Simulation summary

At the r2SCAN+rVV10 level, C2H8Br2N2Zn [Ima2] shows a hole effective mass along the c axis of 2.4 m₀ and a hole effective mass along the b axis of 8.2 m₀.

According to r2SCAN+rVV10, SnAu2BaSeS3 [P1] has a hole effective mass along a direction 3° from [110] of 0.34 m₀, a hole effective mass along a direction 4° from [101] of 0.56 m₀ and a hole effective mass along a direction 5° from [011] of 1.8 m₀.

At the r2SCAN+U+rVV10 level, (NH4)2Be2NiF8·6H2O [P21/c] shows a hole effective mass along [100] of 6.8 m₀.

At the DFT (r2SCAN) level, UBi6O12 [R-3] shows an effective hole mass parallel to the ab plane of 1.9 m₀ and a hole effective mass along the c axis of 1.2 m₀.